DFT results

In2NP [P3m1] by DFT-PBEsol (remark: without LO-TO splitting) => maximum zone-center phonon frequency (no LO-TO splitting) 524 1/cm